Computed values

C18H14N2O6 [#2] by r²SCAN+rVV10 => energy above hull 337 meV/atom, cohesive energy 5.14 eV/atom, density 1.57 g/cm³
Cmcm YSi(111) on R-3m Sr3V2O8(01-15) by r²SCAN+rVV10 (remark: this method failed a lab check: work of separation) => work of separation 1.22 J/m²
amorphous Si4O5N2, interstitial Ag, mean over sites by r2SCAN (remark: the same calculation in HSE06 failed its lab check in oxides; a learned potential made the glass) => transition level above valence band (+2/+1) -0.93 eV, transition level above valence band (+1/0) 2.79 eV, transition level above valence band (0/-1) 2.96 eV, transition level above valence band (+1/-1) 2.87 eV
film of fcc Cu(100) on monoclinic Y2GeO5(110) by r²SCAN+rVV10 with HSE06 band edges (remark: this method failed a lab check: a barrier's change between two metals on one substrate) => electron barrier 2.38 eV, hole barrier 3.48 eV
RbGaCr2O8 [C2/m], P on Cr's site, in equilibrium with the phases into which the crystal would decompose by r²SCAN with HSE06 band edges => formation energy with Fermi level at valence band top (charge +1) 1.71 eV, formation energy with Fermi level at valence band top (charge 0) 1.48 eV, formation energy with Fermi level at valence band top (charge -1) 3.03 eV
Ta2C(01−12) covered by TiAl(101) by r²SCAN+rVV10 => work of separation 3.50 J/m², work of adhesion (at most twice the metal's surface energy) 3.50 J/m², contact angle 44.9 degrees, spacing 1.96 Å
C12H14N2S6 [P-1] by r²SCAN+rVV10 => electron density of states mass 7.2 m_e, effective density of conduction states at 300 K 4.8e+20 per cm³, distance to the next conduction band 1.55 eV, hole mass 3.8 m_e, hole density of states mass 5.1 m_e, effective density of valence states at 300 K 2.9e+20 per cm³
Ga2ZnBr8 [#12] by r²SCAN+rVV10 => mean Bader basin volume (Zn) 11.6 Å³, mean Bader basin volume (Ga) 12.6 Å³, mean Bader basin volume (Br) 36.5 Å³
Mn3Mg3Se4Te2 [#156] by HSE06 (remark: not the ground state; without LO-TO splitting) => highest zone-center phonon frequency 308 cm-1
AuKBrCl2 [#12] by r²SCAN+rVV10 => distance to the next valence band 0.00 eV
Ca3(BO3)P [P63/mmc], electrons by r²SCAN + spin-orbit coupling => Seebeck coefficient at 600 K (doping 1e+18 per cm³) -716 μV/K, Seebeck coefficient at 600 K (doping 1e+19 per cm³) -518 μV/K, Seebeck coefficient at 600 K (doping 1e+20 per cm³) -323 μV/K, Seebeck coefficient at 600 K (doping 1e+21 per cm³) -149 μV/K
Ni5Co [#123], (101)-oriented surface, 7.1 Å thick film by HSE06 (remark: doubtful: it includes the strain energy of another functional's geometry) => surface energy 1.56 J/m2
Ga4Sc3Ge2 [#189] by r2SCAN => absorption of a small sphere in water (400 to 700 nm) 11 μm²/μm³, absorption of a small sphere in water (700 to 1350 nm) 3.3 μm²/μm³
CuLa2KSe4 [#63] by HSE06 => calculated band gap 1.79 eV
Pd2PtCa [#123] by PBEsol => elastic constant C13 116.6 GPa, elastic constant C33 175.4 GPa, elastic constant C44 73.71 GPa, Poisson's ratio (Hill average) 0.332, longitudinal speed of sound in a polycrystal 4.250 km/s, transverse speed of sound in a polycrystal 2.131 km/s
scheelite-type hafnium germanate by r²SCAN shifted to the HSE06 gap => refractive index at long wavelengths 2.00, electronic permittivity 3.99, refractive index at 589 nm 2.03, birefringence at long wavelengths 0.048, birefringence at 589 nm 0.051, Abbe number 54
Al2Cu3Ir [#65] by optB88-vdW => volume 13.4 Å³/atom
Y2VO8P [#119] by r2SCAN => highest polar longitudinal frequency 1104 cm-1
C10H9ClN4OS [P-1] by r²SCAN+rVV10 => distance to the next valence band 0.00 eV
Ba3Si2B6O16 [#2], (011)-oriented surface, terminated by O over BO2, from the bulk band edges by r2SCAN => surface ionization energy 6.90 eV
BiSn2AgNi3 [#8], (010)-oriented surface, 8.3 Å thick film by HSE06 => density of states within about 0.2 eV of the Fermi level 0.431 states/eV per atom
Pb2VO10Se3 [#14] by r²SCAN+U => volume 14.9 Å³/atom
YScAgZn [F-43m] by r2SCAN => formation energy -0.32 eV/atom
K5AgO2S [P4/mmm], O vacancy by r²SCAN+rVV10 with HSE06 band edges => unpaired electrons (charge +1) 1, unpaired electrons (charge 0) 0.00
MoAl6Cd4O16 [#217] by r2SCAN (remark: signs depend on the cell's orientation) => Pockels coefficient (r41) -0.08 pm/V
Sn4Sr4Ba3 [#71] by r²SCAN shifted to the HSE06 gap => refractive index at 589 nm (along a) 3.77, refractive index at 589 nm (along b) 5.09, refractive index at 589 nm (along c) 4.60
dipotassium hexabromoplatinate [#12] by r²SCAN+rVV10 => calculated least direct gap 1.50 eV, calculated band gap with spin-orbit coupling 1.41 eV
CuRh3 [#139] by r2SCAN => elastic constant (C11) 348 GPa, elastic constant (C12) 205 GPa, elastic constant (C13) 195 GPa, elastic constant (C33) 360 GPa, elastic constant (C44) 145 GPa, elastic constant (C66) 140 GPa
PdTi8Si2Sb4 [#121] by r2SCAN => shear modulus 60.6 GPa, Young's modulus 155 GPa, Poisson ratio 0.28, density 6.46 g/cm³, hydrostatic bulk modulus 117 GPa, universal anisotropy index 0.09
a-Ge17S28Se55 by r²SCAN+rVV10 (remark: a learned potential made the glass) => harmonic heat capacity (100 K) 0.241 J/(g K), harmonic heat capacity (150 K) 0.296 J/(g K), harmonic heat capacity (200 K) 0.326 J/(g K), harmonic heat capacity (250 K) 0.344 J/(g K), harmonic heat capacity (300 K) 0.356 J/(g K), harmonic heat capacity (400 K) 0.368 J/(g K)
CdAg2SiS4 [#31], Zn substitutional on Cd, 1 of 4 replaced by PET-OMat-S (machine-learned potential) => substitution energy -0.15 eV
ThAuLiTe3 [#63] by r²SCAN+rVV10 => energy above hull 39 meV/atom, cohesive energy 4.21 eV/atom, density 7.54 g/cm³, formation energy with spin-orbit coupling -0.995 eV/atom